DFT results

We ran rev-vdW-DF2 on SnGeS3 (P2_1/c) and found that its mh* (harmonic average over directions) is 0.783 m_0.
When In5P4Sb (I-4) is calculated with r2SCAN, the mh* (harmonic average over directions) is 0.137 m_0.
We ran r2SCAN on Ba2Ag2Bi2SeS5 (Pm) (remark: doubtful) and found that its mh* (harmonic average over directions) is 1.333 m_0.
When LiBa4AuC2O10 (I-42m) is calculated with PBEsol, the mh* (harmonic average over directions) is 3.994 m_0, the GH is 33.19 GPa, the E_Hill is 86.59 GPa, the elastic stiffness constant C11 is 143.0 GPa and the elastic stiffness constant C12 is 46.23 GPa.
We ran PBEsol on TaNbO5 (Cm) and found that its mh* (harmonic average over directions) is 1.218 m_0, its GH is 23.58 GPa, its E_Hill is 63.01 GPa, its ΔE_mix vs. C2/m Nb2O5 and C2/m Ta2O5 is 1.681 meV atom⁻¹, its ν (Hill average) is 0.336 and its aggregate compressional wave velocity VP is 4.490 km/s.
When SrSnF6 (Fm-3m) is calculated with TASK (remark: doubtful), the mh* (harmonic average over directions) is 7.394 m_0.
When naphthalene (C10H8) is calculated with HSE06+D3 (remark: doubtful), the mh* (harmonic average over directions) is 2.742 m_0.
We ran HSE06+D3(BJ) on Sb2S2Te (R-3m) (remark: doubtful) and found that its mh* (harmonic average over directions) is 0.320 m_0.
When C6H12O6Re2S2 (P-1) (under 2 GPa pressure) is calculated with r²SCAN+rVV10 (remark: doubtful), the mh* (harmonic average over directions) is 3.394 m_0.
When CuAgCrO4 (I-4) is calculated with r2SCAN (remark: doubtful), the mh* (harmonic average over directions) is 1.205 m_0.
When LaZrPO6 (P312) is calculated with LDA, the mh* (harmonic average over directions) is 1.114 m_0.
When CsScCdBr6 (P312) is calculated with mBEEF (remark: doubtful), the mh* (harmonic average over directions) is 7.310 m_0.